First-principles data

1. F-43m GaAs(110) on Pmc21 AlGaN2(100) [wurtzite (11-20)]: r2SCAN+rVV10 work of separation (WoS) 1.16 J m-2, closest atomic contact across the interface 1.93 Å, interface dipole potential step ΔV 0.05 eV
2. In2AlTeSe2 [Cm, #8], under biaxial strain of -3% in the (001) plane, other dimensions fixed: rev-vdW-DF2 calculated min. direct gap 0.966 eV
3. YNiB [P63/mmc, #194], spin-restricted: r2SCAN density 5.96 g/cc, cohesive energy E_c 5.38 eV atom⁻¹, DOS(E_F) 0.865 per eV per atom
4. MnIn(BO3)2 [P-1, #2]: r2SCAN+U K_0 166 GPa
5. Fe7Ga [Fm-3m, #225]: HSE06 formation energy per atom 0.0 eV atom⁻¹
6. Ba3AuIn3 [C2/m, #12]: r2SCAN cell volume per atom 36 Å³/atom
7. Mn2CrO6 [P-31m, #162]: r2SCAN+U EFG V_zz (Mn) 0.20 ×10²¹ V/m², asymmetry parameter η of the Mn EFG tensor 0.00, modulus of the manganese nuclear quadrupole coupling e²Qq/h 1.61 MHz, highest ν_NQR(Mn) 0.483 MHz, EFG V_zz (Cr) 2.29 ×10²¹ V/m², asymmetry parameter η of the Cr EFG tensor 0.00
8. Ba2DyOsO6 [Fm-3m, #225]: r2SCAN Os-site m_spin magnitude (incl. SOC, excl. 4f moments) 1.30 μ_B